formula & symmetry & functional & rms displacement at 298 K (Mo, c) [Å] & rms displacement at 298 K (Mo, perpendicular to c) [Å] & rms displacement at 298 K (Ge, c) [Å] & rms displacement at 298 K (Ge, perpendicular to c) [Å] \\
\hline
Mo5Ge3 & I4/mcm & r²SCAN & 0.064 & 0.061 & 0.071 & 0.061 \\